When S6 Ta3 Te2 W1 (Imm2) is calculated with r2SCAN+rVV10, the partial DOS of Ta 5d states at EF per eV and Ta atom is 1.17, the partial DOS of W 5d states at EF per eV and W atom is 0.70, the partial DOS of Te 5s states at EF per eV and Te atom is 0.012, the partial DOS of Te 5p states at EF per eV and Te atom is 0.40 and the partial DOS of S 3p states at EF per eV and S atom is 0.15.
We ran r2SCAN+rVV10 on hexagonal BaBr2 (P-62m) (at 300 K) and found that its cubic anharmonic force as a percentage of the harmonic force at classical thermal displacements is 21, its percent 4-phonon contribution to τ⁻¹ of heat-carrying phonons is 16 and its percentage of lattice thermal conductivity from wave-like tunnelling is 27.